Simulation summary

At the r2SCAN+rVV10 level, KSrHgBi (space group F-43m, no. 216) shows a number of 3p electrons per potassium atom in filled states of 6.0, an occupied K 3p band center relative to the valence band maximum of -14.38 eV, a number of 5d electrons per mercury atom in filled states of 10, an occupied Hg 5d band center relative to the valence band maximum of -7.08 eV, a number of 6s electrons per bismuth atom in filled states of 1.8 and an occupied Bi 6s band center relative to the valence band maximum of -9.70 eV.

At the DFT (r2SCAN) level, Pu2Rh2In (space group P4/mbm) shows a compression modulus of 104 GPa.

At the optPBE-vdW level, Co7Pd2 (space group P-31m, no. 162) shows a DOS within ~0.2 eV of E_F of 0.986 states/eV per atom, a spin polarization P close to the Fermi level of -71.44 % and a maximum spin magnetic moment on a single atom of 1.753 μB.

At the PET-OMat-S (machine-learned potential) level, Zr2TiWSi4 (space group Pm, no. 6) ((001) biaxial strain, ε = +0.75%) shows an average volume per atom of 16.2 Å³ per atom.